| compound | symmetry | method | remark | dissociative adsorption barrier of gas-phase CH4 (r2SCAN) [eV] | r2SCAN activation energy for dissociation of adsorbed CH4 [eV] | transition-state energy ETS for dissociative adsorption of CH4 (r²SCAN) [eV] | EFS(CH4 dissociation, adjacent fragments, r²SCAN) [eV] |
|---|---|---|---|---|---|---|---|
| Y2SiTe (100) | I41/amd, no. 141 | DFT-r2SCAN | on (100), C next to Y, H to Si and Y | 1.116 | 1.30 | 1.12 | 0.76 |